Simulation summary

Compound & Space group & Method & Result \\
\hline
Ti4Sb2O & I4/mmm & r²SCAN & unit cell volume 242.1 Å³; number of formula units Z 2; volume per atom 17.29 Å³ \\
In$_{3}$Bi$_{3}$Te$_{5}$Se & Cm & PET-OMAD-S (machine-learned potential) & volume of the conventional unit cell (24 atoms) 766.5 Å³ \\
CuCd$_{2}$BO$_{4}$ & I-42m & HSE06 & volume of the unit cell (16 atoms) 189.0 Å³ \\
Mg$_{3}$PtZn$_{3}$Ge$_{2}$ & P-62m & HSE06 & unit cell volume (Z = 1) 157.7 Å³ \\